With DFT-r2SCAN, we obtain for Y4Mg in I4/mmm a Fermi-level DOS projected onto Y 4d orbitals (per eV per Y atom) of 0.84. Calculations on a Li_i center in scandium sulfide Sc2S3 in C2/m with DFT-HSE06 yield a (+1/0) defect level above the top of the valence band of 1.90 eV and a (+1/0) defect level below the bottom of the conduction band of 0.01 eV. Calculations on ZrTiO4 in P2/c (at 300 K) with DFT-r2SCAN yield a median free path of the heat carriers of 14 nm, a median vg of heat-carrying phonons of 3.8 km/s and a τ_median of heat-conducting phonons of 3.4 ps. Calculations on Ge1 Sb2 Te4 in Pbam with DFT-HSE06 yield a theoretical Eg of 0.3 eV. With r2SCAN+U, we obtain for Rb2LiVCl6 in C2/m an effective density of states for holes at T = 300 K of 2.1e+20 per cm³, a spacing between the uppermost valence band and the next one of like spin of 0.01 eV and an energy offset to the valence-band maximum of the other spin channel of 0.81 eV. With DFT-r2SCAN, we obtain for Ca2Ni4GeSi3 in P-4m2 a heat of formation of -0.6 eV atom⁻¹. With r2SCAN on a learned potential's paths, we obtain for vacancy-mediated oxygen self-diffusion in hafnium zirconium oxide HfZrO4 in P2_1 (ion charge: -2, path: the easiest) an Em of 0.68 eV. With r2SCAN + SOC, we obtain for AgAuIn2O4 in P-6m2 (remark: The undoped crystal's own electrons and holes change the coefficient by 10 μV/K or more up to 10²⁰ per cm³ at 300 K, up to 10²¹ at 600 K and up to 10²¹ at 900 K, and the second set's often at heavier doping and lower temperature too. Those values hang on the overlap, and on giving electrons and holes the same relaxation time. r2SCAN can close a real gap. HSE06 gives these bands a gap of 0.59 eV) a Seebeck coefficient at zero doping and T = 300 K of 63 μV K⁻¹, a Seebeck coefficient at zero doping and T = 600 K of 35 μV K⁻¹ and a Seebeck coefficient at zero doping and T = 900 K of 23 μV K⁻¹. Calculations on the lanthanum palladium germanide La4PdGe3 in Pmm2 with DFT-HSE06 yield a theoretical Eg of 0.0 eV. With DFT-HSE06, we obtain for TmCuSn intermetallic in P6_3/mmc a Seebeck coefficient at zero doping and T = 300 K of -2 μV K⁻¹, a Seebeck coefficient at zero doping and T = 600 K of -4 μV K⁻¹ and a Seebeck coefficient at zero doping and T = 900 K of -7 μV K⁻¹. With DFT-r2SCAN, we obtain for H1 K2 N1 O6 S2 in C2/c (remark: has imaginary modes) a lowest phonon frequency ω_min (imaginary shown as negative) of -401 cm-1, a maximum phonon frequency of 3556 cm-1 and a highest long-wavelength LO phonon frequency ωLO of 3556 cm-1. In experiments on InSe (rhombohedral, R3m), the band gap is 1.32 eV (indirect). With DFT (LDA), we obtain for InSe in Pnnm (remark: doubtful: it relaxed to a cell whose proportions differ from the given one's by over 8%) a theoretical Eg of 0.0 eV. With DFT-r2SCAN, we obtain for Sc2Pt9Ga intermetallic in P4/mmm a Ga 4p electron count per atom (filled states) of 2.1 and a normalized first moment of the occupied Ga 4p projected density of states about EF of -4.92 eV. Calculations on Eu3Os4Ge13 in Pm-3n with DFT-r2SCAN yield a DOS at the Fermi level (SOC included) of 0.56 per eV per atom. With DFT-r2SCAN, we obtain for LaPdCuIn in R3m a N(EF) of 0.79 per eV per atom. With DFT-HSE06, we obtain for C4 Ge2 Pb3 Sn3 in Pmm2 (-1% uniaxial strain along [100]) a DOS near EF (about ±0.4 eV) of 0.097 states/eV per atom. With r2SCAN+rVV10 with HSE06 band edges, we obtain for a CuMnAs(100) (P4/nmm)/Ag3AsS4(010) (Pmn2_1) Schottky contact (remark: this method failed a lab check: a barrier's change between two metals on one substrate) an n-type barrier height of 0.362 eV and a p-type barrier height of 1.23 eV. With DFT-r2SCAN, we obtain for YIrAl4Ge2 in R-3m a ⟨V_Bader⟩(Y) of 16.2 Å3, a ⟨V_Bader⟩(Ir) of 39.7 Å3, a ⟨V_Bader⟩(Al) of 7.5 Å3 and a ⟨V_Bader⟩(Ge) of 33.9 Å3. Calculations on the zirconium niobium nitride ZrNbN in P4/nmm (spin-orbit: if heavy) with DFT-r2SCAN yield an α²F-weighted log-average phonon energy from r2SCAN, including any correction for SOC of 24.6 meV, a clean-limit λL (r2SCAN, SOC-corrected where applicable) of 50 nm, a clean-limit coherence length (r2SCAN, with any SOC correction) of 263 nm, a spread of the SC gap Δ(k) over the FS (r2SCAN, incl. any SOC correction) of 164 % and a λ × mean-squared phonon energy from r2SCAN (SOC correction included, if any) of 540 meV². With DFT (LDA), we obtain for a Co_Ir center in NbIr3 intermetallic in Pm-3m (4.17% Co) a DOS near EF (about ±0.4 eV) of 0.499 states/eV per atom. Calculations on a V_Y center in B1 O2 Se1 Y1 in Cmc2_1 with r2SCAN with HSE06 band edges yield a ZPL (e⁻ capture at q = -2) of 1.40 eV, a lattice relaxation energy for electron capture by the -2 charge state of 0.66 eV, a mean energy of the phonons coupled to electron capture by a center of charge -2 of 35 meV, a lower bound on the Huang–Rhys factor S for electron capture in charge state -2 of 19.1, a classical barrier for nonradiative electron capture in the -2 charge state of 0.21 eV and a PL band maximum ħω_max for radiative capture of a CBM electron in charge state -2 of 0.74 eV. With DFT (LDA), we obtain for Ge2 S1 Se1 Sn2 Te2 in Pm a theoretical direct gap Eg,dir of 0.560 eV. Calculations on the calcium nickel ruthenium carbide Ca4Ni2RuC5 in C2/m with DFT-r2SCAN (remark: the magnetic order is undecided) yield a largest local moment of 0.14 μB, a saturation magnetisation μ_0M_s of 0.02 T, a spin polarization ratio at the Fermi energy (absolute value) of 11 % and an energy of the lowest non-ferromagnetic order relative to the ferromagnetic state of -1 meV per magnetic atom. With DFT-r2SCAN, we obtain for ScAuAl intermetallic in P-62c a ⟨V_Bader⟩(Sc) of 11.2 Å3, a ⟨V_Bader⟩(Au) of 33.0 Å3 and a ⟨V_Bader⟩(Al) of 11.0 Å3. With DFT-r2SCAN, we obtain for Ca1 Mo1 N2 O1 in P1 a closest Mo–N contact distance of 1.73 Å, a closest Mo–O contact distance of 1.89 Å and a closest Ca–O contact distance of 2.30 Å. Calculations on the (101) surface of Sr5O4 in I4/m (8.8 Å film) with DFT-r2SCAN yield an average nearest-neighbor distance of 2.407 Å, a geometric slab thickness excluding atomic radii of 7.713 Å and a separation of the closest pair of atoms of 2.363 Å. Calculations on the lanthanum platinum germanide LaPtGe2 in Cmcm with DFT-r2SCAN yield a room-temperature resistivity of 29 μΩ·cm. Calculations on a V_Al center in gallium aluminum nitride GaAl3N4 in Cm (site 2a at 0.75 0 0.08) with r2SCAN with HSE06 band edges yield a (-2/-3) defect level above the top of the valence band of 3.08 eV and a (-2/-3) defect level below the bottom of the conduction band of 1.81 eV. With DFT-r2SCAN, we obtain for Cu2Zn(SO3)2·2H2O in P2_1/c a heat of formation of -1.1 eV atom⁻¹. With N12, we obtain for a (11-20)-oriented surface of calcium magnesium sulfide CaMg2S3 in P-3m1 (9.4 Å film) a surface EA of 2.3 eV. With r2SCAN+rVV10 and PBEsol+U, we obtain for Cr1 S4 Sb1 in C2/m a maximum polar-mode LO frequency ωLO of 381 cm-1. Calculations on PtAuAl4 intermetallic in P4/mmm with r2SCAN, for the best-conducting or the mean polarisation yield a lowest plasmon excitation energy (polarization-averaged or polarized along the best-conducting direction) of 2.76 eV.